[r²SCAN] Fe₂As₃Te in Pm: field gradient Vzz (Te) = -22.2 ×10²¹ V/m², field gradient's asymmetry (Te) = 0.38